Calculated properties

Calculations on Sr3Co2CmO8 (Cm) with r²SCAN+U yield an E_f of -2.5 eV per atom.
With r²SCAN, we obtain for Ti3PdAl4 (P4/mmm, #123) a worst-axis ρ0λ of 16.2 ×10⁻¹⁶ Ω m².
With Boltzmann equation in r²SCAN+U, we obtain for RaCu(PO4)F (P212121) a proportion of κ_lat due to intermode phonon tunnelling at 300 K (Boltzmann transport, r²SCAN+U) of 16.00 % and a mean relative phonon linewidth at 300 K (r2SCAN+U) of 3.1 %.
Calculations on Fe5AgPt3Ni (Pmm2, #25) with HISS yield a computed Eg of 0.0 eV.
Calculations on C16H19BrO2S (P-1, #2) with r²SCAN+rVV10 yield a number of electrons in occupied 3p states per S atom of 2.8, a mean energy of the filled sulfur 3p states measured from the valence band edge of -4.79 eV, a number of electrons in occupied 4p states per Br atom of 5.0 and a mean energy of the filled bromine 4p states measured from the valence band edge of -2.62 eV.
With r²SCAN, we obtain for Sr3GaAlSn2 (Imm2, #44) a number of electrons in occupied 5s states per Sn atom of 1.5, an occupied Sn 5s band centre relative to EF of -7.43 eV, a number of electrons in occupied 5p states per Sn atom of 3.7 and an occupied Sn 5p band centre relative to EF of -2.00 eV.
With r²SCAN+U, we obtain for MnSbO4 (Pbcn, #60) a compression modulus of 168 GPa.
With AFQMC on cohesion (with the RPA's size correction), we obtain for HgAs2O6 (P-31m, #162) a cohesive energy from auxiliary-field quantum Monte Carlo of 3.785 eV per atom and a correlation fraction of the cohesive energy (E_coh^corr/E_coh) of 61 %.